Calculated properties

Q: What does PET-MAD-S 1.6 (machine-learned potential) give for AsBa2Cu2F2Sb (space group P4mm, no. 99) (-2.4% biaxial strain in the (001) plane)?
A: The E_strained − E_unstrained is 4.205 meV atom⁻¹ and the mean in-plane stress σ∥ (positive = tensile) is -1.358 GPa.

Q: What does PBEsol give for Ba2ScBiO6 (space group R-3) (-2% biaxial strain in the (0001) plane)?
A: The E_strained − E_unstrained is 10.11 meV atom⁻¹ and the mean in-plane stress σ∥ (positive = tensile) is -5.539 GPa.

Task: estimate the rVV10 result for PtPdSe4 (platinum palladium selenide) (space group P21/c, no. 14) (+1.5% biaxial strain in the (001) plane).
Answer: E_strained − E_unstrained 4.175 meV atom⁻¹ and mean in-plane stress σ∥ (positive = tensile) 1.630 GPa

Task: estimate the PBEsol result for CSi (space group P42/mnm, no. 136) (+1.6% biaxial strain in the (001) plane).
Answer: E_strained − E_unstrained 7.552 meV atom⁻¹ and mean in-plane stress σ∥ (positive = tensile) 7.145 GPa

Q: What does r²SCAN give for CaO2 (space group Pna21) (-1% biaxial strain in the (001) plane)?
A: The E_strained − E_unstrained is 1.270 meV atom⁻¹ and the mean in-plane stress σ∥ (positive = tensile) is -1.654 GPa.

Q: What does PBEsol give for CaTiGe2O7 (space group C2) (+1% biaxial strain in the (001) plane, other dimensions held)?
A: The E_strained − E_unstrained is 1.907 meV atom⁻¹ and the mean in-plane stress σ∥ (positive = tensile) is 2.818 GPa.

Q: What does r²SCAN give for Al3P2Sb (space group I-4m2) (+1% uniaxial strain along [001])?
A: The E_strained − E_unstrained is 0.572 meV atom⁻¹ and the uniaxial stress (+ tensile, − compressive) is 0.801 GPa.

Task: estimate the SevenNet-l3i5 (machine-learned potential) result for Mo2Cr2C3 (molybdenum chromium carbide) (space group C2/m, no. 12) (+0.75% uniaxial strain along [010]).
Answer: E_strained − E_unstrained 0.322 meV atom⁻¹ and uniaxial stress (+ tensile, − compressive) 1.225 GPa